Computed values

Crystal & Space group & Case & Functional & Remark & Result & experiment \\
\hline
Rh$_{2}$SrGe$_{2}$ & I4/mmm & - & DFT-r2SCAN & - & electrical resistivity along the a axis at room temperature 20 uOhm cm; resistivity parallel to c at room temperature 10 uOhm cm & - \\
PtK$_{2}$H$_{4}$ & I4/mmm & - & HSE06+BSE & - & photon energy of the first optically allowed exciton resonance 2.376 eV & - \\
Mo$_{4}$GaLi$_{2}$Cs$_{3}$O$_{16}$ & I$\bar{4}$2d & - & DFT-r2SCAN & - & elastic constant C$_{11}$ 37.1 GPa; elastic constant C$_{12}$ 15.0 GPa; elastic constant C$_{13}$ 15.1 GPa; elastic constant C$_{33}$ 44.8 GPa; elastic constant C$_{44}$ 18.0 GPa; elastic constant C$_{66}$ 15.7 GPa & - \\
LaAlSe3 & C2/m & - & r2SCAN+rVV10 & - & ΔE$_{hull}$ 61 meV atom⁻¹; crystal binding energy relative to isolated atoms 4.85 eV atom⁻¹; density 5.10 g/cc & - \\
ScYLi$_{2}$S$_{4}$ & P2/m & - & DFT-r2SCAN & doubtful & conduction-band effective mass 0.57 m0 & - \\
Zn$_{2}$TeSe & I$\bar{4}$2d & - & r2SCAN+rVV10 & - & density of states effective mass for electrons 0.12 m0; effective density of states in the conduction band at room temperature 1e+18 per cm³; energy of the next conduction band above the lowest one 0.97 eV; effective mass of holes 0.59 m0; hole density-of-states effective mass 0.86 m0; effective density of states in the valence band at room temperature 2e+19 per cm³ & - \\
Rb2LaNb2O7Cl & P4/mmm & - & r2SCAN shifted to the HSE06 gap & - & long-wavelength refractive index 1.94; clamped-ion dielectric permittivity ε(∞) 3.74; refractive index at 589 nm 1.98; zero-frequency electronic birefringence Δn(0) 0.031; birefringence value (Δn) at λ = 589 nm 0.025; reciprocal dispersive power 29 & - \\
PuNaCs$_{2}$Cl$_{6}$ & I4/m & - & DFT-HSE06 & - & calculated minimum vertical gap between the valence and conduction bands 3.76 eV & - \\
Y$_{4}$CTe$_{2}$Se & P2/m & - & DFT-r2SCAN & - & band center ε_5p − E$_{F}$ of occupied Te states -3.65 eV; Se 4p orbital occupancy per atom 4.6; band center ε_4p − E$_{F}$ of occupied Se states -4.96 eV & - \\
AlGaPd$_{2}$Zn$_{4}$ & P$\bar{6}$m2 & - & r2SCAN-L & doubtful: it includes the strain energy of another functional's geometry & E$_{form}$ -0.33 eV atom⁻¹ & - \\
InMgAs & R$\bar{3}$m & - & r2SCAN+rVV10 & - & E$_{form}$ -0.38 eV atom⁻¹ & - \\
SbAs$_{3}$S$_{4}$Te$_{2}$ & Cm & at the lattice parameters of SbGa$_{3}$S$_{4}$Te$_{2}$ & DFT-r2SCAN & - & calculated band gap E$_{g}$ 0.66 eV & - \\
FeNaO$_{6}$Br & P312 & at the lattice parameters of NaFeO$_{6}$I & DFT-r2SCAN & - & total magnetic moment per atom 0.22 μB/atom & - \\
Zn$_{6}$IrNiSr$_{2}$ & R$\bar{3}$m & - & DFT-r2SCAN & - & ħω_p 2.76 eV; RMS Fermi velocity 3.87 ×10⁵ m/s; ρλ 27.3 ×10⁻¹⁶ Ω m²; minimum plasma energy ħω_p 2.70 eV; Drude plasma energy (maximum over directions) 2.88 eV; best-axis ρλ 25.5 ×10⁻¹⁶ Ω m² & - \\
Ga$_{2}$CuSc & Cmcm & - & PET-MAD-S 1.6 (machine-learned potential) & - & wavenumber of the lowest-lying optical phonon at the Brillouin zone centre (negative if imaginary) 94.89 cm⁻¹ & - \\
(10$\bar{1}$1) Ca$_{2}$BaBr$_{6}$ surface & P$\bar{3}$1m & - & band alignment in G0W0 (on r2SCAN's bands) & about 0.7 eV more on a face of like energy & G0W0 ionization potential of the most stable surface 9.28 eV; depth of the G0W0 conduction band minimum below the vacuum level at the most stable surface 1.85 eV & - \\
L12 trititanium aluminide & - & - & DFT-r2SCAN & - & E$_{form}$ -0.28 eV atom⁻¹ & Ti3Al (P63/mmc): formation enthalpy = -101.2 kJ/mol (from fcc Al and alpha-Ti) \\
In$_{2}$Pt$_{3}$Mg$_{3}$ & P6$_{3}$/mcm & - & DFT-r2SCAN & - & absorptive part of the interband relative permittivity at 3 eV 7.8; absorptive part of the interband relative permittivity at 5 eV 4.6 & - \\
(100) B2 RhY surface & Pm$\bar{3}$m & outermost layer half a plane of Y, subsurface Rh & DFT-r2SCAN & - & average surface stress (f$_{xx}$ + f$_{yy}$)/2 (positive in tension) 3.4 N/m & - \\
TmDyH$_{2}$Cl$_{4}$ & P$\bar{6}$m2 & - & r2SCAN+rVV10 & - & E$_{form}$ -2.12 eV atom⁻¹ & - \\
ferric arsenate & P$\bar{1}$ & - & r2SCAN+U shifted to the HSE06 gap & - & principal refractive index at 589 nm (15° from b) 1.85; n (λ = 589 nm, E nearly ⊥ bc) 1.88; refractive index at 589 nm at 5° to the c axis 1.89 & - \\
B$_{2}$AsP & Pmc2$_{1}$ & - & PET-OMat-S (machine-learned potential) & - & average volume per atom 12.8 Å^3/atom & - \\
GaGdCl & P$\bar{3}$m1 & - & r2SCAN+rVV10 & - & shear elastic modulus 24 GPa; Young's modulus 59 GPa & - \\
InPd$_{2}$Zn & P4/mmm & - & rMS-RPBEl & - & average DOS within approximately ±0.2 eV of the Fermi level 0.435 states/eV per atom; ⟨v$_{F}$⟩ 6.576 10⁵ m/s & - \\